At the DFT (r2SCAN) level, Bi2TiO5 (Cm) shows a magnetic moment of 0.00 μB per formula unit. According to DFT (r2SCAN), Sc2RuGa8 (P4/mmm) has a net magnetic moment of 0.00 μB/formula unit. At the DFT (r2SCAN) level, CuAsTe (P-3m1) shows a magnetic moment of 0.00 μB per formula unit. According to DFT (r2SCAN), LaTi2Ga2 (I4/mmm) (remark: another spin order may be lower) has a net magnetisation per formula unit of 2.40 Bohr magnetons. According to DFT (r2SCAN), KDyS2 (R-3m) (remark: 4f moments left out) has a net magnetisation of 0.00 μB per formula unit. According to DFT (r2SCAN), KLaNiN2 (P2/m) (remark: the magnetic order is undecided) has a net magnetisation of 0.1 μB per formula unit. According to DFT (r2SCAN), Gd2Au2Sn (P4/mbm) (remark: other calculations of this phase find no net moment) has a magnetic moment of 14.48 μB/formula unit. At the DFT (r2SCAN) level, Ti2FeRh5B2 (P4/mbm) shows a magnetic moment per formula unit of 3.74 μB. At the DFT (r2SCAN) level, lead bromochloride (P2_1/m) shows a total spin moment of 0.00 μB/formula unit. According to DFT (PBEsol), Hf4Ge2Si4SbTe (Amm2) has a total spin moment of 0.00 μB per formula unit. At the r2SCAN+rVV10 level, Sc3CuSi2 (Pnma) shows a net magnetisation per formula unit of 0.00 Bohr magnetons. According to r2SCAN+U, K2UI5 (Pnma) has a magnetic moment per formula unit of 3.00 μB. According to DFT (r2SCAN), Sr6HfO8 (Fm-3m) has a net magnetic moment of 0.00 μB/formula unit. At the DFT (r2SCAN) level, Ni2ZrSn (Fm-3m) shows a total spin moment of 0.00 μB/formula unit. According to DFT (r2SCAN), CoNiCu (P4/nmm) has a magnetic moment of 2.36 μB/formula unit. At the r2SCAN+rVV10 level, KBaBiO4 (P4/nmm) shows a total magnetic moment per formula unit of 0.00 μB. At the rVV10 level, Re2MoSe2Te4 (P3m1) (remark: another spin order may be lower) shows a magnetic moment of 0.95 μB per formula unit. At the DFT (PBE) level, Mn10Fe2InGa3 (Pm) (remark: another spin order may be lower) shows a total spin moment of 9.74 μB/formula unit. At the DFT (r2SCAN) level, tetragonal platinum(II) oxide shows a total magnetic moment of 0.00 μB/formula unit. According to DFT (r2SCAN), KSr3Ir8 (R32) has a net magnetic moment of 0.00 μB/formula unit. At the DFT (PBE) level, normal spinel copper(II) gallate (remark: another spin order may be lower) shows a magnetic moment per formula unit of 1.00 μB. According to DFT (r2SCAN), barium hexafluorogermanate (R-3m) has a magnetic moment per formula unit of 0.00 μB. According to DFT (r2SCAN), AlB (R-3m) has a net magnetisation per formula unit of 0.00 Bohr magnetons. At the DFT (r2SCAN) level, Si3As2S3 (C2) shows a magnetic moment of 0.00 μB per formula unit.